According to r2SCAN+rVV10, Cs$_2$SbBr$_6$Cl (Fm$\bar{3}$m) has an EFG tensor eigenvalue V$_{zz}$ for Cs of 0.00 ×10²¹ V/m², an EFG tensor eigenvalue V$_{zz}$ for Sb of 0.00 ×10²¹ V/m², an EFG tensor eigenvalue V$_{zz}$ for Br of 45.5 ×10²¹ V/m², an asymmetry parameter η of the Br EFG tensor of 0.00, a Br NQCC (absolute value) of 340 MHz and a highest nuclear quadrupole resonance frequency of bromine of 170 MHz.
According to r²SCAN, cobalt at the ruthenium position (Co$_{Ru}$) in MgRuFeP$_2$ (I$\bar{4}$m2) (1 out of 5) has an electronic DOS in a window of about ±0.4 eV centered on the Fermi energy of 0.470 states/eV per atom.
At the r2SCAN+rVV10 with HSE06 band edges level, the AlB2-type YSi$_2$(10$\bar{1}$1)/tetragonal AgTcO$_4$(001) contact (remark: this method failed a lab check: a barrier's change between two metals on one substrate) shows an electron Schottky barrier of 0.20 eV and a hole Schottky barrier of 2.31 eV.
At the r2SCAN with HSE06 band edges level, Al vacancy in rhombohedral Al4C3 (R-3m) (site 6c at 0 0 0.29, in the growth that favours it most) shows an E$_f$(q = -2, E$_F$ = E$_{VBM}$) of 5.37 eV and an E$_f$(q = -3, E$_F$ = E$_{VBM}$) of 7.04 eV.
According to HISS, Ba$_2$Au$_2$Sn (C2/c) has an electronic DOS in a window of about ±0.2 eV centered on the Fermi energy of 0.164 states/eV per atom.
At the r2SCAN+rVV10 level, P-3m1 CaCd2P2(10-11) on P-3m1 SrZn2As2(10-11) shows a W$_{sep}$ of 1.25 J/m^2, a shortest interfacial contact distance of 2.45 angstrom and an interfacial dipole energy of 0.09 eV.
According to r²SCAN, LaMg2 (P63/mmc) has a mean atoms-in-molecules (AIM) charge on La of 0.76 e and a mean atoms-in-molecules (AIM) charge on Mg of -0.38 e.
At the r2SCAN+rVV10 level, C7H11ClN2OS (C2) shows a S NQCC (absolute value) of 39.5 MHz, a highest nuclear quadrupole resonance frequency of sulfur of 21.9 MHz, an EFG tensor eigenvalue V$_{zz}$ for Cl of 2.05 ×10²¹ V/m², an asymmetry parameter η of the Cl EFG tensor of 0.15, a Cl NQCC (absolute value) of 4.05 MHz and a highest nuclear quadrupole resonance frequency of chlorine of 2.03 MHz.